{"compound": "intermetallic Ta₃Fe₈Sn", "space_group": "R3m", "method": "MS-PBEl", "density of states within about 0.4 eV of the Fermi energy [states/eV per atom]": 0.727, "near-EF spin polarization [%]": -23.89, "largest single-site spin moment (m_max) [Bohr magnetons]": 1.866}
{"compound": "zirconium nickel germanide (ZrNi₃Ge₂)", "space_group": "P6₃/mmc", "system": "hafnium-on-zirconium substitution, 1 out of 6", "method": "OFR2", "density of states within about 0.4 eV of the Fermi energy [states/eV per atom]": 0.630}